DFT (LDA) run on Sn2Te2Se in R-3m, No. 166, atomically thin sheet, layer count 1 finished: energy of cleavage = 0.30 J/m²
r²SCAN+D3(BJ) run on InSe2 in C2/m, No. 12, atomically thin sheet, layer count 1 finished: energy of cleavage = 0.30 J/m²
HSE06+D3 run on SnPtO4 in C2/m, sheet, 1 layer finished: energy of cleavage = 0.38 J/m²
rVV10 run on Ta2W2MoS10 in Cm, No. 8, atomically thin sheet, 2-layer-thick film finished: energy of cleavage = 0.50 J/m²